Calculated properties

K2ScTe3O12 (space group #166) by r²SCAN -> cell volume V (hexagonal axes, 54 atoms) 811.1 Å³, volume per atom 15.02 Å³
LaAg2Sb2 (space group P4/nmm) by r2SCAN+rVV10 -> cell volume V 252.1 Å³, number of atoms in the cell 10